First-principles data

Ga2Y2ScN5 (space group Imm2, orthorhombic) was studied in r²SCAN, where its lowest zone-center optical phonon frequency (negative if imaginary) equals 53.86 1/cm.
CuHg3 (space group I4/mmm, tetragonal) was studied in PET-MAD-S 1.6 (machine-learned potential), where its lowest zone-center optical phonon frequency (negative if imaginary) equals -35.93 1/cm.
Within r²SCAN, SnSe2 (space group P21) is found to have a lowest zone-center optical phonon frequency (negative if imaginary) of 26.15 1/cm.
CdPb2I6 (space group P-31m, trigonal) was studied in rVV10, where its lowest zone-center optical phonon frequency (negative if imaginary) equals 16.77 1/cm.
Within GGA-PBEsol, Ca2SeH2 (space group I4/mmm, tetragonal) (using the Sr2SeH2 cell parameters) is found to have a lowest zone-center optical phonon frequency (negative if imaginary) of 40.43 1/cm, an orientationally averaged electronic relative permittivity εr,∞ of 5.588, a direction-averaged n(0) of 2.364 and a linear birefringence (e-ray index minus o-ray index) of -0.002.
SnHfO4 (space group C2/c, monoclinic) (under biaxial strain of +1.5% in the (100) plane, other dimensions fixed) was studied in r²SCAN, where its lowest zone-center optical phonon frequency (negative if imaginary) equals 99.10 1/cm, its orientationally averaged electronic relative permittivity εr,∞ equals 4.564 and its direction-averaged n(0) equals 2.136.
Within rVV10, Hf3Se2 (space group I4/mmm, tetragonal) ([110] axis strained uniaxially by +1%) is found to have a lowest zone-center optical phonon frequency (negative if imaginary) of 68.63 1/cm.
Within r²SCAN, GaSnAgF6 (space group P312, trigonal) is found to have a lowest zone-center optical phonon frequency (negative if imaginary) of -55.64 1/cm, an orientationally averaged electronic relative permittivity εr,∞ of 2.912, a direction-averaged n(0) of 1.706 and a linear birefringence (e-ray index minus o-ray index) of -0.015.
Within r²SCAN, Hg3Zn2Te5 (space group I-4m2, tetragonal) is found to have a lowest zone-center optical phonon frequency (negative if imaginary) of 17.00 1/cm.
LaK2SbTe3S (space group Pm, monoclinic) was studied in PET-OMat-S+D3(BJ) (machine-learned potential), where its lowest zone-center optical phonon frequency (negative if imaginary) equals 38.81 1/cm.
Within PET-OMat-S+D3(BJ) (machine-learned potential), CdRuSrH6 (space group R3m, rhombohedral) is found to have a lowest zone-center optical phonon frequency (negative if imaginary) of 125.6 1/cm.
orthorhombic SnWO4 (+2.25% (100) biaxial strain) was studied in r²SCAN, where its lowest zone-center optical phonon frequency (negative if imaginary) equals -49.10 1/cm.